Computed values

| formula | space group | system | method | average lattice thermal conductivity at room temperature from the Boltzmann transport equation (HSE06, mass of one element changed) [W/m·K] | κ_L along the highest-κ_L direction with one element's mass modified (BTE, HSE06, 300 K) [W/m·K] | smallest principal value of the HSE06 BTE lattice thermal conductivity tensor at room temperature with the mass of one element artificially altered [W/m·K] | κ_L,max/κ_L,min at room temperature (HSE06 phonon BTE, mass of one element altered) | directionally averaged lattice thermal conductivity of the isotopically pure crystal at room temperature from the Boltzmann transport equation using HSE06, with an altered atomic mass for one element [W/m·K] | average phonon linewidth-to-frequency ratio at room temperature from the HSE06 Boltzmann transport equation with the mass of one element altered [%] |
|---|---|---|---|---|---|---|---|---|---|
| Zn4OS3 | P-43m | temperature: 300, mass of: O, mass: 32.1 | Boltzmann equation in the hybrid HSE06, with O's mass set to 32.1 | 16.52 | 16.52 | 16.52 | 1.00 | 16.95 | 2.25 |